Simulation summary

According to r2SCAN meta-GGA, hexagonal Hf4C2BiSb [#187] has a N(EF) with SOC of 0.40 per eV per atom.

According to r2SCAN+rVV10, Ba5Ta4O15 (0001) [P-3m1] with a ZrIr3 (111) [Pm-3m] overlayer has a shortest nearest-neighbour distance across the interface of 2.25 Å and a dipole potential step across the interface of 3.09 eV.

At the MACE-MPA-0 (machine-learned potential) level, monoclinic In4GeO8 [#12] shows a shear modulus (VRH average) of 40.76 GPa, a VRH-averaged elastic modulus E of 103.8 GPa, a Poisson's ratio νH in the Hill approximation of 0.274, a longitudinal acoustic velocity (polycrystalline average) of 4.686 km/s, a polycrystalline transverse sound velocity of 2.615 km/s and a Debye temperature (elastic) of 358.4 K.

According to r2SCAN meta-GGA, Sc6Ir7Ga16 [Fm-3m] has a formation energy from the elements of -0.70 eV per atom.

At the r2SCAN+rVV10 level, monoclinic Bi2AsS2 [#12] (remark: without LO-TO splitting) shows a highest-frequency Γ mode without LO–TO splitting of 290 cm-1.

At the r2SCAN+rVV10 level, SnO (001) [P4/nmm] with an Ag (100) [Fm-3m] overlayer shows a shortest nearest-neighbour distance across the interface of 2.72 Å and a dipole potential step across the interface of 0.387 eV.

At the r2SCAN meta-GGA level, hexagonal TmNi2Al3 [#191] (remark: metallic, and in good metals electrons carry most of the heat) shows a bulk-to-shear modulus ratio of 1.56, a longitudinal wave velocity of 5.97 km/s, a transverse sound velocity of 3.51 km/s, a Debye-averaged speed of sound of 3.89 km/s, a θD of 466 K and a κph,min of 1.2 W/(m K).

At the r2SCAN+U level, orthorhombic Mg14NiCoO16 [#47] shows an electron DOS effective mass of 17 mₑ, an effective density of states in the conduction band at 300 K of 1.8e+21 cm^-3, a spacing of the two lowest conduction bands in the spin channel of the CBM of 0.37 eV, a hole effective mass of 9.9 mₑ, a density-of-states mass md* for holes of 9.0 mₑ and a Nv at 300 K of 6.7e+20 cm^-3.

According to r2SCAN+rVV10, MgF2 (101) [P4_2/mnm] with a GeS (100) [Pnma] overlayer has an interface separation energy of 0.28 J/m², a shortest nearest-neighbour distance across the interface of 2.84 Å and a dipole potential step across the interface of 0.00 eV.

At the r2SCAN+U+rVV10 shifted to the HSE06 gap level, hexagonal NH4Ti(C2O4)2·2H2O [#181] shows a real part of the refractive index at 589 nm with the electric field perpendicular to c of 1.68 and a refractive index n in the crystallographic c direction at λ = 589 nm of 1.67.

At the r2SCAN meta-GGA level, cubic Mg4P6N12Se [#217] shows a high-frequency dielectric constant of 3.75, a lattice contribution to the static dielectric constant of 3.74, an index of refraction of 1.94, a double refraction of 0.000, a reflectance in the transparent region below the gap of 0.102 and an αel of 33.0 Å³ per formula unit.

According to r2SCAN+U, ZnFeAlO4 [Imma] has an effective electron mass in the a direction of 0.91 mₑ and an electron effective mass along the b axis of 9.4 mₑ.

According to r2SCAN shifted to the HSE06 gap, MoO3 [P6/mmm] has a calculated absorption onset relative to the band gap of 1.09 eV, an optical absorption edge at 10 μm⁻¹ (direct transitions only) of 2.04 eV, an α at 589 nm (direct transitions only) of 23 per μm and an ideal PCE at 0.5 μm absorber thickness (direct transitions only) of 9.1 %.

At the r2SCAN shifted to the HSE06 gap level, Mg2GeO4 [Fd-3m] shows an optical absorption edge at 10 μm⁻¹ (direct transitions only) of 6.06 eV, an α at 589 nm (direct transitions only) of 0.00 per μm and an ideal PCE at 0.5 μm absorber thickness (direct transitions only) of 0.0 %.

According to r2SCAN+rVV10 with HSE06 band edges, H in an interstitial position (H_{i}) in orpiment (As2S3) has a zero-phonon transition energy for electron capture by the q = 0 defect of 1.40 eV, a relaxation energy E_rel (electron capture, initial charge 0) of 0.55 eV, an average phonon energy ⟨ħω⟩ for electron trapping at a defect of charge 0 of 46 meV, a lower bound on the HR factor for electron capture at charge 0 of 12.1, a classical energy barrier to non-radiative electron capture by the defect in charge state 0 of 0.33 eV and a PL peak position for radiative electron capture by the 0 charge state of 0.85 eV.

Experimentally, WB (β, orthorhombic Bf CrB-type, Cmcm) has a Young's modulus of 608 GPa. According to AM05, alpha-WB [I41/amd] has an orientation-averaged shear modulus G of 223 GPa, a Young's modulus of a randomly oriented polycrystal of 557 GPa, an isotropic Poisson's ratio of 0.247, a c11 of 600 GPa, a c12 of 253 GPa and a c13 of 244 GPa.